DFT results

With LDA, we obtain for the (100) surface of Mg2C3 [Pnnm] (10.5 Å film) a surface IP of 4.69 eV.
With r2SCAN, we obtain for La1 Zn2 [P6_3/mmc] a hyperbolic spectral bandwidth Δ(ħω) of 0.00 eV and an avg. Im ε_inter for λ from 800 to 2500 nm of 52.
With r2SCAN, we obtain for Zn2Si2As3P [C2] a linear strain along a (%) per 1% increase in volume of 0.33, a per cent change in b-axis length for a unit-cell volume change of 1 per cent of 0.33 and a % change in c per 1% change in cell volume of 0.34.
With r2SCAN, we obtain for MnNi2Al3 [P-3m1] a G of 56 GPa and a Young modulus of 148 GPa.
With r²SCAN+rVV10, we obtain for PtGe2Te2S2 [C2/m] a u_rms(Pt) along a at 298 K of 0.076 angstrom, a b-axis RMS displacement of Pt at 298 K of 0.066 angstrom, a root-mean-square displacement of platinum along the c axis at 298 K of 0.092 angstrom, a u_rms(Ge) along a at 298 K of 0.085 angstrom, a b-axis RMS displacement of Ge at 298 K of 0.089 angstrom and a root-mean-square displacement of germanium along the c axis at 298 K of 0.114 angstrom.
Calculations on 2H-CuScO2 [P6_3/mmc] with r2SCAN yield an E above hull of 12 meV atom⁻¹, an E_coh of 5.99 eV/atom and a density of 4.59 g cm⁻³.
With PET-OMat-S (machine-learned potential), we obtain for C1 V4 [I4_1/amd] a softest optical mode frequency at q = 0 (negative if unstable) of 91.69 1/cm.
With LAK, we obtain for Au1 C2 N3 [Cmcm] a CBM effective mass of 0.30 m₀.
With HSE06+D3(BJ), we obtain for C10H10F6IN2P [C2/m] (-1% biaxial strain in the (100) plane) (remark: doubtful) a hole eff. mass (directional harmonic avg.) of 1.624 m₀.
Calculations on Ca2 Cu5 Zn5 [Pmmm] with r2SCAN yield an average QTAIM charge of Ca of 1.39 e, an average QTAIM charge of Cu of -0.37 e and an average QTAIM charge of Zn of -0.18 e.
With BEEF-vdW, we obtain for Ca1 Cu3 Si2 [P6/mmm] a calculated band-gap energy of 0.00 eV.
Calculations on Cs1 O8 Os1 P2 [P-3] with r2SCAN yield a V_zz at the Cs nucleus of 6.78 ×10²¹ V/m², a η_Q(Cs) of 0.02, a Cs quadrupolar coupling magnitude of 0.562 MHz, a max. NQR freq. (Cs) of 0.120 MHz, a V_zz at the P nucleus of -5.74 ×10²¹ V/m² and a η_Q(P) of 0.01.
Calculations on Ag2 Au1 Sb1 Te4 [P2/m] with r²SCAN+rVV10 yield an optical absorption per unit volume of a small spherical particle in water between 400 and 700 nm of 13 μm²/μm³ and an optical absorption per unit volume of a small spherical particle in water between 700 and 1350 nm of 4.2 μm²/μm³.
With r²SCAN+U, with HSE06's ε∞, we obtain for CaLaFeMoO6 [P21] a maximum longitudinal piezoelectric voltage coefficient of 13.5 mV m/N, a highest piezoelectric coupling k² for thickness-longitudinal vibration of 0.7 %, a maximum thickness-shear mode (TSM) coupling k² of 1.5 % and a maximum piezoelectric energy-harvesting FOM (e31,f)²/(ε_0ε_r) of 1.0 GPa.
With r2SCAN, we obtain for In1 O1 Y4 Zn1 [Cmcm] an Y 4d electron count per atom (filled states) of 2.0, a normalized first moment of the occupied Y 4d projected density of states about E_F of -1.72 eV, a Zn 3d electron count per atom (filled states) of 9.9, a normalized first moment of the occupied Zn 3d projected density of states about E_F of -6.85 eV, an In 5s electron count per atom (filled states) of 1.2 and a normalized first moment of the occupied In 5s projected density of states about E_F of -5.64 eV.
With r2SCAN, we obtain for Ba1 Ru4 Sn6 [I-42m] an ε_1 at 633 nm of 15 and an Im(ε) at 633 nm of 16.
Calculations on Au1 Bi3 Se2 [P-3m1] with r²SCAN+rVV10 yield a ⟨V_Bader⟩(Bi) of 26.1 Å3, a ⟨V_Bader⟩(Au) of 25.4 Å3 and a ⟨V_Bader⟩(Se) of 31.4 Å3.
Calculations on CaMg2Ga [Cmcm] with r2SCAN yield a ⟨V_Bader⟩(Ca) of 16.5 Å3, a ⟨V_Bader⟩(Mg) of 15.7 Å3 and a ⟨V_Bader⟩(Ga) of 48.8 Å3.
With r2SCAN, we obtain for O7 Si2 Ti2 [C2/m] a density of 3.61 g cm⁻³, a decomposition energy ΔE_d (compound minus competing phases) of 39 meV atom⁻¹ and an E_coh of 6.56 eV/atom.
Calculations on As5 Ba8 S1 [I-4] with r²SCAN+rVV10 yield a calculated band-gap energy of 0.00 eV.
With r²SCAN+rVV10 shifted to the HSE06 gap, we obtain for Ac1 Cs3 O6 Sb2 [P-3m1] a n_⊥c (λ = 589 nm) of 1.96 and a c-axis refractive index at 589 nm of 1.88.
Calculations on the (10-11) facet of epsilon-TaN [P-62m] with r2SCAN yield an electron work function of 4.01 eV. When TaN (phase not stated) is measured, the work function is 4.3 eV (film, approximate, gate metal).
With r²SCAN+rVV10, we obtain for Ba3 O1 S1 Se1 [P2_1/m] a V_zz at the O nucleus of -1.20 ×10²¹ V/m², a η_Q(O) of 0.37, an O quadrupolar coupling magnitude of 0.746 MHz, a max. NQR freq. (O) of 0.218 MHz, a V_zz at the Se nucleus of 6.42 ×10²¹ V/m² and a η_Q(Se) of 0.12.
With r²SCAN with HSE06 band edges, we obtain for a substitutional Sb impurity at the Ge site in pyroxene CaZnGe2O6 (remark: further charges may be stable) an E_ZPL (hole capture, initial charge -1) of 3.39 eV, a relaxation energy E_rel (hole capture, initial charge -1) of 1.24 eV, a mean phonon energy ħω for hole capture at q = -1 of 53 meV, a lower bound on the Huang–Rhys factor S for hole capture in charge state -1 of 23.5 and a peak emission energy E_em for hole capture at charge -1 (if radiative) of 2.16 eV.
With N12, we obtain for C2 Ge1 Si3 [I-4m2] an atomic volume of 12.6 Å^3/atom.
Calculations on La2NiAg [P21/m] with r2SCAN yield an ε_1 at 633 nm of -5.0 and an Im(ε) at 633 nm of 18.
With r2SCAN, we obtain for La6YAg2 [C2/m] a stiffness matrix element C44 of 15.5 GPa, a stiffness matrix element C55 of 14.6 GPa, a stiffness matrix element C66 of 20.2 GPa, a stiffness matrix element C15 of -1.8 GPa, a stiffness matrix element C25 of 1.2 GPa and a stiffness matrix element C35 of 2.3 GPa.
Calculations on RhAgNiAl5 [P3m1] with r2SCAN yield an atomic volume of 15.1 Å^3/atom.
With vdW-DF-cx, we obtain for the (0001) surface of mitrofanovite Pt3Te4 [R-3m] a surface formation energy of 0.37 J/m^2.
Calculations on LiTl4Pa3Se8 [R-3m] with r²SCAN+rVV10 yield a ⟨V_Bader⟩(Li) of 4.2 Å3, a ⟨V_Bader⟩(Tl) of 30.7 Å3, a ⟨V_Bader⟩(Pa) of 21.6 Å3 and a ⟨V_Bader⟩(Se) of 33.4 Å3.
With r2SCAN, we obtain for CrB-type YGe (-3.6% uniaxial strain along [100]) a distance from germanium to the furthest atom in its first coordination sphere of 3.176 angstrom and an average lateral strain of 1.225 %.
Calculations on Cu2 O4 Zn1 [I4_1/a] (at 600 K) with r2SCAN yield a κ_lat (a axis) of 4.1 W m⁻¹ K⁻¹, a κ_lat (b axis) of 4.1 W m⁻¹ K⁻¹ and a lattice part of the thermal conductivity along c of 5.2 W m⁻¹ K⁻¹.